Task: estimate the r2SCAN meta-GGA result for trigonal Ga2SrH2 (P-3m1, No. 164).
Answer: ρ_calc 4.86 g cm⁻³, energy above the convex hull of competing phases -77 meV atom⁻¹, E_coh 2.94 eV per atom and D(EF) 0.03 per eV per atom

Q: What does DFT-LDA give for a 2D slab of rhombohedral C (R-3m, No. 166) (4 layers)?
A: The cleavage energy is 0.19 J m-2.

Q: What does the Bethe-Salpeter equation (on r2SCAN's bands) give for Hg2SbF7 (P2/m)?
A: The lowest singlet exciton binding energy from the Bethe–Salpeter equation is 0.827 eV, the energy of the first bright exciton relative to the lowest singlet exciton is 0.000 meV, the offset above S1 of the lowest singlet exciton that is not optically dark is 0.000 meV, the total oscillator strength per unit volume of the lowest-energy bright exciton is 3.57 per nm³, the f_osc (first bright exciton, optimal polarization) is 10.7 per nm³ and the ΔEST is 690.2 meV.

Q: What does MACE-MPA-0 (machine-learned potential) give for Ti2PdAu (Pmm2)?
A: The K0 is 151 GPa.

Q: What does r2SCANh give for trigonal Ga15BiN16 (P3m1, No. 156)?
A: The calculated E_gap is 1.38 eV.

Q: What does WC give for tetragonal Co2RhTa (P4/mmm, No. 123)?
A: The near-Fermi-level density of states (DOS, window half-width ≈ 0.2 eV) is 0.854 states/eV per atom and the Fermi velocity averaged over the Fermi surface is 3.059 10⁵ m/s.

Task: estimate the WC result for fluorite-type Al2Au (+1.6% biaxial strain in the (110) plane, other dimensions held).
Answer: near-Fermi-level density of states (DOS, window half-width ≈ 0.2 eV) 0.310 states/eV per atom and Fermi velocity averaged over the Fermi surface 10.76 10⁵ m/s

Task: estimate the DFT (PBEsol) result for trigonal Rh3Hf2Li (P-3m1, No. 164) (wavelength: 633, thickness: 10).
Answer: CIELAB b* 5, C* (CIE L*C*h) 6, flat-surface solar absorptance 44 %, daylight transmittance at a film thickness of 10 nm 32 %, width of the spectral range with hyperbolic behavior 0.00 eV and reflectance difference between polarizations at 633 nm 6 points

Task: estimate the r2SCAN meta-GGA result for triclinic MgLa2Si3O10 (P-1, No. 2).
Answer: static k value 16.4

Q: What does r2SCAN+D4 give for Bi3AsTe3Se3 (P3m1)?
A: The ρ_calc is 7.07 g cm⁻³.

Q: What does r2SCAN, on the structure from HSE06 give for monoclinic NbBiO4 (C2/c, No. 15)?
A: The electronic contribution to the dielectric constant (r2SCAN) is 6.13.

Q: What does HSE06 hybrid DFT give for monoclinic B2O3 (Cc, No. 9)?
A: The net magnetic moment μ is 0.00 Bohr magnetons per atom.